DFT results

| compound | symmetry | case | method | remark | result |
|---|---|---|---|---|---|
| SrCdF$_{4}$ | No. 88 | at the lattice parameters of SrZnF$_{4}$ | PBEsol | - | calculated minimum direct energy gap 4.277 eV |
| NbCuSi | No. 62 | - | r2SCAN | - | principal component of the electric field gradient at the niobium site 3.13 ×10²¹ V/m²; asymmetry parameter of the electric field gradient at Nb 0.64; absolute value of eQV_zz/h at the niobium nucleus 24.2 MHz; highest Nb NQR frequency 3.90 MHz; principal component of the electric field gradient at the copper site 0.78 ×10²¹ V/m²; asymmetry parameter of the electric field gradient at Cu 0.88 |
| Cs$_{2}$BaZn$_{2}$Te$_{4}$ | No. 12 | - | BEEF-vdW | - | CBM effective mass 0.47 m₀ |
| Sc$_{12}$TiIn$_{3}$ | No. 123 | - | r2SCAN | - | shear modulus G 39.9 GPa; Young's modulus of elasticity 99.3 GPa; Poisson's ratio ν 0.24; theoretical density 4.18 g/cm³; hydrostatic bulk modulus 64.6 GPa; A^U 0.52 |
| Ti2TlC | P63/mmc | holes | HSE06+SOC | - | thermoelectric power (TEP) at 300 K with doping of 1e+18 per cubic centimetre 9 uV/K; thermoelectric power (TEP) at 300 K with doping of 1e+19 per cubic centimetre 9 uV/K; thermoelectric power (TEP) at 300 K with doping of 1e+20 per cubic centimetre 9 uV/K; thermoelectric power (TEP) at 300 K with doping of 1e+21 per cubic centimetre 9 uV/K |
| Nb$_{3}$Fe$_{8}$Ga | No. 156 | - | r2SCAN | - | bulk modulus 160 GPa |
| beryllonite (sodium beryllium phosphate) | No. 14 | - | HSE06+D3 | - | unit-cell edge length a 8.047 Å; b-axis length 7.701 Å; lattice constant c 16.190 Å; unit-cell angle β 119.76 deg |
| CaSc$_{2}$S$_{4}$ | No. 62 | - | r2SCAN | - | average LO phonon energy 43 meV |
| Ta$_{2}$FePt | No. 123 | - | r2SCAN+SOC | - | orbital moment of Fe for c-axis magnetisation 0.052 μ_B; orbital moment of Pt for c-axis magnetisation 0.004 μ_B; Fe orbital moment for magnetization along the a axis 0.050 μ_B; Pt orbital moment for magnetization along the a axis 0.022 μ_B |
| LaFeAl11 | C2/m | - | r2SCAN | - | average atomic basin volume of lanthanum from Bader analysis 22.1 Å³; average atomic basin volume of iron from Bader analysis 21.4 Å³; average atomic basin volume of aluminum from Bader analysis 16.1 Å³ |
| ZnTe | F-43m | interstitial Ta, in the growth that favours it most | r2SCAN+rVV10 with HSE06 band edges | - | E$_{form}$ at the VBM (q = +4) 2.80 eV; E$_{form}$ at the VBM (q = +3) 1.99 eV; E$_{form}$ at the VBM (q = +2) 1.86 eV; E$_{form}$ at the VBM (q = +1) 3.12 eV; E$_{form}$ at the VBM (q = 0) 4.87 eV; E$_{form}$ at the VBM (q = -1) 7.09 eV |
| CaInSe$_{2}$ | No. 123 | - | SG4 | - | E$_{f}$ -1.2 eV atom⁻¹ |
| Tl$_{2}$InI$_{3}$ | No. 71 | - | HSE06 | - | calculated E$_{g}$^dir 2.10 eV; calculated E$_{g}$ (with SOC) 1.86 eV; calculated smallest same-k valence-to-conduction gap with SOC 1.86 eV |
| Cs$_{2}$CoMnSe$_{4}$ | No. 15 | - | r2SCAN | With all its spins parallel, the crystal lies 237 meV per spin above this order in r2SCAN+rVV10, which is far less than in the model. So its spins don't follow the model, and none of these values can be relied on | ⟨μ$_{spin}$(Co)⟩ including induced moments 3.49 μ_B; ⟨μ$_{spin}$(Mn)⟩ including induced moments 3.54 μ_B |
| NbW$_{2}$ | No. 164 | - | r2SCAN | - | shear modulus G 110 GPa; Young's modulus of elasticity 292 GPa; Poisson's ratio ν 0.32; theoretical density 15.5 g/cm³; hydrostatic bulk modulus 269 GPa; A^U 0.19 |
| AlGaAs$_{2}$(001) with a Cd overlayer | - | - | r2SCAN | - | interfacial energy 0.560 J m-2 |